Computed values

| formula | space group | method | unit-cell volume (hexagonal axes, 15 atoms) [Å³] |
|---|---|---|---|
| KNO3 | R32 | vdW-DF-cx | 254.4 |